DFT results

Crystal, Symmetry, Theory, Remark, Result
Heusler FeCo₂Si, -, PBE, -, magnetic moment per formula unit 5.45 μB
KZn2(HPO4)(PO4), P-1, r2SCAN, -, magnetic moment 0.00 μB/formula unit
Gd₃CuAg₂O₆, C2/m, DD-RSH-CAM, another spin order may be lower, net magnetic moment 21.0 μB per formula unit
La₃V₂O₈(AsO₄), C2/c, r2SCAN, -, total magnetic moment 0.00 μB/formula unit
La₂GeSi, Amm2, r2SCAN, -, total spin moment 0.00 μB per formula unit
MoWNi₈, P2/m, HSE06, doubtful: the cell isn't fully relaxed; another spin order may be lower, total magnetic moment per formula unit 6.64 μB
CdMnO3, R-3, r²SCAN+rVV10, -, magnetic moment 0.00 μB/formula unit
Mg₃VO₄, P2/c, r²SCAN+U, -, magnetic moment per formula unit 0.00 μB
Ba₂InTaO₆, Fm3̄m, HSE06, -, total magnetic moment 0.00 μB/formula unit
PuOTe, P4/nmm, r2SCAN, -, total spin moment 0.00 μB/formula unit
La₃Ni, Pnma, vdW-DF2, -, magnetic moment 0.00 μB per formula unit
B20 CrSi, -, LDA, -, net moment 0.00 μB/formula unit